DFT results

r²SCAN+U run on hexagonal TlNiF3 (space group P63/mmc) finished: Tl 6s PDOS per atom integrated over occupied states = 1.9, normalized first moment of the occupied Tl 6s projected density of states about the VBM = -1.81 eV, Tl 6p PDOS per atom integrated over occupied states = 0.5, normalized first moment of the occupied Tl 6p projected density of states about the VBM = -3.45 eV, Ni 3d PDOS per atom integrated over occupied states = 8.1, normalized first moment of the occupied Ni 3d projected density of states about the VBM = -2.22 eV
GW (G0W0@r²SCAN) run on In2Te5(I) (space group Cc) finished: computed bandgap = 1.36 eV
r²SCAN run on Ca3GaAl (space group Cmcm) finished: formation energy from the elements = -0.28 eV per atom
r²SCAN run on Lu2ZnO4 (space group P63/mmc) finished: magnetic moment per atom = 0.00 μB/atom
r²SCAN run on Sc2Ni17 (space group R-3m) finished: electric field gradient (EFG) V_zz at scandium nuclei = 1.47 ×10²¹ V/m², electric field gradient asymmetry η at the scandium nucleus = 0.00, Sc NQCC (absolute value) = 7.80 MHz, highest-frequency Sc NQR line = 1.67 MHz
r²SCAN run on SrRhGe2 (space group Cmcm) finished: C44 = 39.4 GPa, C55 = 23.6 GPa, C66 = 29.3 GPa
PBEsol+U run on monoclinic InVO4 (space group C2/m) finished: computed maximum gap around the Fermi energy = 3.116 eV, computed E_LUMO − E_HOMO = 3.116 eV
r²SCAN+rVV10 run on C12H10Cl2N2Zn (space group P-1) finished: C 2p PDOS per atom integrated over occupied states = 2.8, normalized first moment of the occupied C 2p projected density of states about the VBM = -4.78 eV, Cl 3p PDOS per atom integrated over occupied states = 5.7, normalized first moment of the occupied Cl 3p projected density of states about the VBM = -1.37 eV
r²SCAN+U run on RhTiF6 (space group P-1) finished: bulk modulus B_0 = 25 GPa
r²SCAN run on Ni2CuSi2 (space group P21/m) finished: formation energy from the elements = -0.30 eV per atom
r²SCAN run on Zr2Ni6Al (space group P-3m1) (remark: metallic, and in good metals electrons carry most of the heat) finished: ratio of bulk modulus to shear modulus = 3.93, compressional wave velocity = 5.54 km s⁻¹, v_t = 2.42 km s⁻¹, mean sound velocity v_m = 2.73 km s⁻¹, Θ_D = 343 K, glass limit of κ_lat = 1.0 W/m·K
GGA-PBEsol run on TiW2O6F3 (space group P3m1) finished: crystal density = 5.56 g/cm^3, E_compound − E_competing phases = 9 meV atom⁻¹, density of states at the Fermi level = 0.31 per eV per atom